Calculated properties

Crystal, Symmetry, measured, Method, Result
tetragonal CaHfN₂, "I4₁/amd, No. 141", -, HSE, calculated E_g^dir 1.08 eV; ρ 7.95 g/cm3; formation energy with respect to competing phases 117 meV atom⁻¹
trigonal Cs₂MoO₄, "P3̄m1, No. 164", -, GGA-PBE, calculated E_g^dir 4.55 eV
tetragonal K₂CdSiS₄, "I4̄2m, No. 121", -, HSEsol, calculated E_g^dir 4.22 eV; ρ 3.07 g/cm3; formation energy with respect to competing phases 28 meV atom⁻¹
rhombohedral Y₄O₅Cl₂, "R3̄m, No. 166", -, HSE, calculated E_g^dir 6.29 eV
hexagonal BaHgO₂, "P6₃/mmc, No. 194", -, HSEsol, calculated E_g^dir 4.13 eV; ρ 6.88 g/cm3
PbPO3F, P31, -, HSE, calculated E_g^dir 5.89 eV
hexagonal Ge₂Sb₂Te₅, "P3̄m1, No. 164", optical gap 0.5 eV (hexagonal), HSE, calculated E_g^dir 0.47 eV; calculated energy gap including spin-orbit interaction 0.11 eV
BaAg2GeS4, I-42m, -, HSE, calculated E_g^dir 2.09 eV